Computed values

compound; space group; method; remark; result
BaLaN4; C2; PET-OMAD-S (machine-learned potential); -; cell volume V (12 atoms) 198.1 Å³
InGaSb2; F-43m; PET-MAD-S 1.6 (machine-learned potential); -; "volume of the unit cell 2049 Å³; number of formula units Z 16"
HfZr2Pd4As4; Pm; r2SCAN; -; "conventional cell volume 199.6 Å³; number of formula units Z 1"
PbAu2S2; C2/c; r2SCAN+rVV10; -; "unit cell volume 481.6 Å³; number of formula units Z 4; volume per atom 24.08 Å³"
LiTaMoO6; R3; r2SCAN; -; volume of the conventional unit cell (hexagonal axes, Z = 3) 312.1 Å³
Ca4NAsTe; Cmcm; r2SCAN; -; "unit cell volume 689.7 Å³; number of atoms in the cell 28"
AlCu; P4/nmm; EAM (force field); doubtful: it relaxed to a cell whose proportions differ from the given one's by over 8%; unit cell volume (Z = 2) 57.60 Å³
HgZn2STe2; I-4m2; r2SCAN; -; volume of the conventional unit cell (12 atoms) 328.4 Å³
carbon bisulfide; P42/mnm; LDA; -; unit cell volume (6 atoms) 138.1 Å³
Ti2Pd2NiCuZn2; P-4m2; HSEsol+SOC; -; "cell volume V 108.1 Å³; number of atoms in the cell 8"
Zr4Mn3Fe3Ni2; P-6m2; r2SCAN; -; "unit cell volume (Z = 1) 184.7 Å³; volume per atom 15.39 Å³"
zinc tin diarsenide; R3m; MS-PBEl; -; volume of the unit cell (hexagonal axes, Z = 3) 308.3 Å³